formula & space group & system & theory & remark & result \\
\hline
Al$_5$Bi$_3$Se$_3$ & No. 25 & - & r2SCAN & - & hole mass (harmonic mean over directions) 0.130 m_e \\
CH$_5$B$_9$Br$_5$Cs & No. 129 & (001) surface, outermost layer H, subsurface C, 4 H, 4 B and 4 B, from the bulk band edges & HSE06 & - & surface ionization energy 6.7 eV \\
Ba2PmSbO6 & Fm-3m & - & r2SCAN & 4f levels left out & energy above hull 0.0 meV/atom; density 6.73 g/cm³; formation energy with spin-orbit coupling -2.869 eV/atom \\
Mg$_2$ScUN$_4$ & No. 10 & - & r2SCAN & - & hole mass (along b) 12 m_e; hole mass (at 3° from a) 14 m_e \\
BaGeAs$_2$O$_8$ & No. 12 & -2% (001) biaxial strain & G0W0+BSE & - & binding energy of the lowest direct exciton 0.745 eV; energy of the lowest bright exciton 5.417 eV; refractive index at 589 nm with excitons 1.806 \\
CuS$_2$F & No. 20 & electrons & r²SCAN with spin–orbit coupling & The undoped crystal's own electrons and holes change the coefficient by 10 μV/K or more up to 10²¹ per cm³ at 300 K, up to 10²¹ at 600 K and up to 10²¹ at 900 K, and the second set's often at heavier doping and lower temperature too. Those values hang on the overlap, and on giving electrons and holes the same relaxation time. r2SCAN can close a real gap. HSE06 gives these bands no gap & Seebeck coefficient at 900 K (doping 1e+18 per cm³) -12 μV/K; Seebeck coefficient at 900 K (doping 1e+19 per cm³) -12 μV/K; Seebeck coefficient at 900 K (doping 1e+20 per cm³) -13 μV/K; Seebeck coefficient at 900 K (doping 1e+21 per cm³) -18 μV/K \\
LaPt2Al4Si & P4/nmm & - & r2SCAN & - & width of hyperbolic range 0.00 eV; mean interband ε2 from 800 to 2500 nm 32 \\
Im-3m Mo(110) on Ama2 Sr2GeSe4(100) & - & - & r²SCAN+rVV10 & - & shortest distance across 2.48 Å; interface dipole 1.72 eV \\
MnPtCu$_2$ & No. 123 & under 2.5 GPa & PBEsol & - & volume 13 Å³ per atom \\
Ti$_2$VO$_4$ & No. 43 & absolute temperature 600 K & r²SCAN+U & - & frequency below which heat is carried (50%) 91 cm-1; frequency below which heat is carried (90%) 252 cm-1 \\
RbRhO$_2$ & No. 166 & - & LDA & - & lowest optical phonon at the zone centre (negative if imaginary) 110.4 cm⁻¹ \\
In$_2$GaAlSb$_4$ & No. 6 & - & r2SCAN & - & lattice constant a 7.780 Å; lattice constant b 4.493 Å; lattice constant c 7.796 Å; density 5.255 g/cm³; mean distance to the nearest neighbour 2.707 Å; β of the conventional cell 109.4 ° \\
Ca$_2$Au$_{15}$In$_2$ & No. 166 & - & r2SCAN & - & interband ε2 (3 eV) 8.8; interband ε2 (5 eV) 4.6 \\
In$_2$GaAs$_2$Sb & No. 119 & - & PBEsol & - & elastic constant C44 32.46 GPa; Poisson's ratio (Hill average) 0.292; Vickers hardness (empirical estimate) 3.894 GPa; longitudinal speed of sound in a polycrystal 3.963 km/s; transverse speed of sound in a polycrystal 2.148 km/s; elastic Debye temperature 234.2 K \\
Al2TiO5 & Cmc21 & holes & r²SCAN with spin–orbit coupling & - & highest power factor over relaxation time (300 K) 25 ×10¹⁰ W/(m K² s); highest power factor over relaxation time (600 K) 40 ×10¹⁰ W/(m K² s); highest power factor over relaxation time (900 K) 46 ×10¹⁰ W/(m K² s) \\
Sb$_2$SeS$_2$ & No. 62 & vacancy on the sulfur sublattice, 4c lattice site at (0.36, 0.25, 0.77) in reduced coordinates & r²SCAN+rVV10 with HSE06 band edges & By its imaginary polar vibration the perfect crystal would distort at 0 K, and these numbers are for the undistorted form & unpaired electrons (charge +2) 0.00; unpaired electrons (charge 0) 0.00; unpaired electrons (charge -1) 1 \\